First-principles data

Experiment gives La2O3 (C-form, Ia-3) an optical gap of 5.6 eV (film, onset of strong absorption, UV absorption edge). At the SCAN level, hexagonal La2O3 [P-3m1] shows a computed smallest valence-to-conduction band gap at the same k-point of 4.350 eV.
According to DFT (PBEsol), Ca<sub>3</sub>PbS<sub>4</sub> [P4/mmm, no. 123] has a computed smallest valence-to-conduction band gap at the same k-point of 1.040 eV.
In the lab, unstrained MgSe (zinc blende, F-43m) shows a band gap of 4.05 eV (300 K). According to DD-r2SCANH, rock-salt MgSe [Fm-3m] (+2.4% uniaxial strain along [001]) has a computed smallest valence-to-conduction band gap at the same k-point of 4.134 eV.
Experimentally, GeBiSbTe4 (trigonal, R-3m) has a band gap of 0.2 eV. At the r2SCANh level, GeBiSbTe4 [P2_1/m, no. 11] shows a computed smallest valence-to-conduction band gap at the same k-point of 0.991 eV.
At the DD-r2SCANH level, RbRhS2 [R3m] shows a computed smallest valence-to-conduction band gap at the same k-point of 2.184 eV.
According to hybrid DFT (HSE06), Cu<sub>3</sub>Sc<sub>3</sub>SiSe<sub>8</sub> [P-4, no. 81] has a computed smallest valence-to-conduction band gap at the same k-point of 2.530 eV.
According to DFT-LDA, NbNO<sub>2</sub>F<sub>6</sub> [C2/m, no. 12] (at 0.5 GPa) has a computed smallest valence-to-conduction band gap at the same k-point of 3.770 eV.
According to DFT (PBEsol), LiCdPS<sub>4</sub> [I-4, no. 82] (on the lattice of LiCdPSe4) has a computed smallest valence-to-conduction band gap at the same k-point of 2.974 eV.
According to DFT (r2SCAN), ordered Cd<sub>0.75</sub>Hg<sub>0.25</sub>S [P3m1, no. 156] has a computed smallest valence-to-conduction band gap at the same k-point of 0.953 eV.
At the r2SCAN+D3(BJ)-ATM level, ordered In<sub>0.75</sub>Al<sub>0.25</sub>As [P3m1, no. 156] shows a computed smallest valence-to-conduction band gap at the same k-point of 0.615 eV.
At the DFT-LDA level, Na6OSI2 [Fm-3m] shows a computed smallest valence-to-conduction band gap at the same k-point of 2.107 eV.
According to DFT-LDA, IrN2 [P21/c] has a computed smallest valence-to-conduction band gap at the same k-point of 0.905 eV.